Within DFT-PBEsol, Au2In (space group I4/mmm, tetragonal) is found to have a S_298.15 of 151.38 J/(mol K). MgSnN2 (space group P3m1) was studied in DFT (r2SCAN), where its S_298.15 equals 70.48 J/(mol K). Within DFT-PBEsol, NaCaP (space group P-62m, hexagonal) is found to have a S_298.15 of 91.32 J/(mol K). Within DFT-PBEsol, ordered Si0.5Ge0.5 (space group P-6m2, hexagonal) is found to have a S_298.15 of 25.89 J/(mol K). hcp Ru (space group P63/mmc) was studied in DFT-PBEsol, where its S_298.15 equals 27.47 J/(mol K). When it is measured, the standard entropy is 28.53 J/(mol K) (hcp, 298 K). Hf2S (space group P63/mmc, hexagonal) was studied in PET-OMAD-S (machine-learned potential), where its S_298.15 equals 101.55 J/(mol K). GaSiCN (space group P3m1, trigonal) was studied in DFT (r2SCAN), where its S_298.15 equals 47.76 J/(mol K). Pb2MgSe3 (space group P-3m1, trigonal) was studied in DFT-PBEsol, where its S_298.15 equals 271.02 J/(mol K). Within DFT (r2SCAN), Rh (space group R-3m, rhombohedral) is found to have a S_298.15 of 32.56 J/(mol K). In the lab, Rh (fcc, Fm-3m) shows a standard entropy of 31.8 J/(mol K) (298 K). Within PET-OMAD-S (machine-learned potential), IrRh (space group R-3m, rhombohedral) is found to have a S_298.15 of 64.20 J/(mol K). Within DFT-PBEsol, tetragonal PtS is found to have a S_298.15 of 56.18 J/(mol K). Measurements on it find a standard entropy of 55.06 J/(mol K) (298 K). Within PET-OMAD-S (machine-learned potential), CaHgO2 (space group R-3m, rhombohedral) is found to have a S_298.15 of 107.28 J/(mol K). B2PBi (space group R3m, rhombohedral) was studied in DFT-PBEsol, where its S_298.15 equals 73.92 J/(mol K). CaYSe2 (space group P4/mmm, tetragonal) was studied in PET-OMAD-S (machine-learned potential), where its S_298.15 equals 139.24 J/(mol K). Within PET-OMAD-S (machine-learned potential), CuCNSe (space group R3m, rhombohedral) is found to have a S_298.15 of 118.64 J/(mol K). Within PET-OMAD-S (machine-learned potential), GaB2NP2 (space group P3m1, trigonal) is found to have a S_298.15 of 77.88 J/(mol K). D022-TiGa3 was studied in PET-OMAD-S (machine-learned potential), where its S_298.15 equals 132.24 J/(mol K). Within DFT (r2SCAN), PtB (space group P-3m1, trigonal) is found to have a S_298.15 of 48.44 J/(mol K). Within DFT (r2SCAN), Ca2SbI (space group R-3m, rhombohedral) is found to have a S_298.15 of 174.76 J/(mol K). HfO2 (space group P42/nmc, tetragonal) (external pressure of 5 GPa) was studied in DFT-PBEsol, where its S_298.15 equals 58.08 J/(mol K). Experimentally, HfO2 (monoclinic, P21/c) at ambient pressure has a standard entropy of 59.4 J/(mol K) (298 K). Within PET-OMAD-S (machine-learned potential), β-SrCN2 (space group R-3m, rhombohedral) is found to have a S_298.15 of 87.28 J/(mol K). Within PET-OMAD-S (machine-learned potential), ZrAl2Si (space group I4/mmm, tetragonal) is found to have a S_298.15 of 101.76 J/(mol K). Within DFT (r2SCAN), Ti2S (space group P63/mmc, hexagonal) is found to have a S_298.15 of 69.48 J/(mol K). Within PET-OMAD-S (machine-learned potential), LiBaAs (space group P-6m2, hexagonal) is found to have a S_298.15 of 110.97 J/(mol K). Ca2BiI (space group R-3m) was studied in PET-OMAD-S (machine-learned potential), where its S_298.15 equals 190.24 J/(mol K). Within DFT (r2SCAN), PtAg (space group P-6m2, hexagonal) is found to have a S_298.15 of 82.44 J/(mol K). CaCd2As2 (space group P-3m1, trigonal) was studied in DFT-PBEsol, where its S_298.15 equals 200.20 J/(mol K). Within DFT (r2SCAN), TaMo3 (space group P4/mmm, tetragonal) is found to have a S_298.15 of 117.60 J/(mol K). CuAl2-type Ta2Ni (space group I4/mcm, tetragonal) was studied in PET-OMAD-S (machine-learned potential), where its S_298.15 equals 108.09 J/(mol K). TaTe4 (space group P4/mcc, tetragonal) was studied in PET-OMAD-S (machine-learned potential), where its S_298.15 equals 216.15 J/(mol K). AgAlO2 (space group P63/mmc) was studied in DFT-PBEsol, where its S_298.15 equals 72.12 J/(mol K). Within DFT (r2SCAN), ordered Sr0.5Ca0.5O (space group R-3m, rhombohedral) is found to have a S_298.15 of 46.56 J/(mol K).